First-principles data

r2SCAN+rVV10 predicts that CaMnF6 [R-3] (remark: doubtful: it relaxed to a cell whose proportions differ from the given one's by over 8%) has a unit cell volume (hexagonal axes, Z = 3) of 312.9 Å³.
DFT (LDA) gives GaN [P63/mmc] a cell volume V of 59.98 Å³ and a number of formula units Z of 2.
DFT (LDA) gives Ti3Ru [Fm-3m] (remark: doubtful) a volume of the unit cell of 232.2 Å³ and a number of formula units Z of 4.
DFT (r2SCAN) gives orthorhombic AgV3 [Cmmm, No. 65] a volume of the unit cell of 114.0 Å³ and a number of formula units Z of 2.
DFT (LDA) predicts that Ca2AsPS6 [R3] has a conventional cell volume (hexagonal axes, 30 atoms) of 677.6 Å³ and a volume per atom of 22.59 Å³.
DFT (r2SCAN) gives orthorhombic Mo2InKO8 [Pnma, No. 62] a unit cell volume (Z = 4) of 765.1 Å³.
DFT (r2SCAN) gives tetragonal Cu2YGe2 [I4/mmm, No. 139] a volume of the conventional unit cell (Z = 2) of 166.8 Å³ and a volume per atom of 16.68 Å³.
hybrid DFT (HSE06) gives trigonal GaGeP [P3m1, No. 156] a volume of the conventional unit cell of 127.7 Å³ and a number of formula units Z of 2.
rev-vdW-DF2 predicts that monoclinic Ru2Cu3NaS6 [C2/m, No. 12] has a conventional cell volume of 474.9 Å³, a number of atoms in the cell of 24 and a volume per atom of 19.79 Å³.
DFT (LDA) predicts that tetragonal dihafnium silicide [I4/mcm, No. 140] has a unit cell volume of 213.1 Å³ and a number of atoms in the cell of 12.
PET-OMat-S (machine-learned potential) gives monoclinic Al3Ga3In2N8 [Pm, No. 6] a cell volume of 197.4 Å³ and a number of atoms in the cell of 16.
DFT (PBEsol) predicts that hexagonal CuCo [P-6m2, No. 187] has a conventional cell volume of 21.95 Å³ and a number of formula units Z of 1.
DFT (r2SCAN) gives rhombohedral Zr2BTe [R-3m, No. 166] a unit cell volume (hexagonal axes) of 235.0 Å³ and a number of formula units Z of 3.
vdW-DF-cx predicts that orthorhombic stannous telluride [Pnma, No. 62] has a cell volume of 254.2 Å³, a number of atoms in the cell of 8 and a volume per atom of 31.78 Å³.
DFT (r2SCAN) gives trigonal Sn2Co2Ge [P-3m1, No. 164] a volume of the conventional unit cell of 1049 Å³ and a number of atoms in the cell of 60.
DFT (PBEsol) gives rhombohedral Pb2Ni3S2 [R-3m, No. 166] a unit cell volume (hexagonal axes, 21 atoms) of 359.9 Å³.
GFN1-xTB (tight binding) predicts that tetragonal MnNb8 [I4/mmm, No. 139] has a unit-cell volume of 325.6 Å³, a number of formula units Z of 2 and a volume per atom of 18.09 Å³.
DFT (r2SCAN) predicts that monoclinic Ga4La4O4Se3S5 [Pm, No. 6] has a volume of the unit cell of 386.0 Å³ and a number of atoms in the cell of 20.
DFT (LDA) gives cubic AgSe [Fm-3m, No. 225] a unit cell volume (8 atoms) of 153.3 Å³ and a volume per atom of 19.17 Å³.
DFT (r2SCAN) predicts that monoclinic InRbGeCl6 [P21, No. 4] has a unit cell volume (18 atoms) of 570.4 Å³ and a volume per atom of 31.69 Å³.
DFT (PBEsol) predicts that monoclinic In2HfF8 [C2/m, No. 12] has a volume of the unit cell (22 atoms) of 386.6 Å³.
DFT (LDA) predicts that monoclinic elemental selenium [C2/m, No. 12] has a unit-cell volume (4 atoms) of 101.4 Å³ and a volume per atom of 25.36 Å³.
PBE+U predicts that triclinic V4YLi3O12 [P1, No. 1] has a volume of the conventional unit cell (20 atoms) of 200.8 Å³.
DFT (PBE) gives LiY3Pd2Cd2 [R-3m] a volume of the unit cell (hexagonal axes, Z = 3) of 577.5 Å³ and a volume per atom of 24.06 Å³.
PET-OMat-S+D3(BJ) (machine-learned potential) predicts that orthorhombic Al2Ag2TeSe3 [Fmm2, No. 42] has a unit cell volume of 817.0 Å³ and a number of atoms in the cell of 32.
DFT (r2SCAN) gives monoclinic MnVBaP2 [C2, No. 5] (remark: doubtful) a unit cell volume (30 atoms) of 628.5 Å³.
hybrid DFT (HSE06) predicts that Au3InAl2 [P4/mmm] has a unit-cell volume of 108.4 Å³ and a number of atoms in the cell of 6.
DFT (PBEsol) predicts that tetragonal PtSnO4 [I41md, No. 109] has a unit-cell volume (24 atoms) of 275.3 Å³.
PBE+D3 gives tetragonal Zn2SSe [P-4m2, No. 115] a volume of the conventional unit cell of 84.05 Å³ and a number of formula units Z of 1.
r2SCAN+rVV10 gives orthorhombic GaNiLa2 [Amm2, No. 38] a conventional cell volume (Z = 2) of 197.1 Å³.
PET-OMat-S (machine-learned potential) gives trigonal Pt3Co5Mn2 [P3m1, No. 156] a unit cell volume (10 atoms) of 126.0 Å³.
DFT (PBEsol) gives FeNi [Pm-3m] a unit cell volume of 22.12 Å³ and a number of atoms in the cell of 2.